Calculated properties

[r2SCAN] HfRhIrSn in I4̄m2: hafnium 5d occupation number per atom = 3.0, Hf 5d-band center vs. E_F (occupied states) = -3.69 eV, rhodium 4d occupation number per atom = 8.4, Rh 4d-band center vs. E_F (occupied states) = -3.23 eV, iridium 5d occupation number per atom = 8.1, Ir 5d-band center vs. E_F (occupied states) = -3.50 eV
[r2SCAN] Sr₃ScSn₂O₉ in P3̄m1: oxygen 2p occupation number per atom = 5.1, O 2p-band center vs. E_F (occupied states) = -1.72 eV